Simulation summary

When V3O4 (I4_1md) is calculated with r²SCAN+U, the magnetic moment is 0.00 μB/formula unit.
When Pb3ZrO5 (Pca2_1) is calculated with r²SCAN+rVV10, the magnetic moment is 0.00 μB per formula unit.
When Mo3SeS3 (R-3) is calculated with r²SCAN+rVV10, the total magnetic moment per formula unit is 0.00 μB.
When PuZn2 (P6/mmm) is calculated with GGA-PBEsol (remark: another spin order may be lower), the net moment is 5.40 μB/formula unit.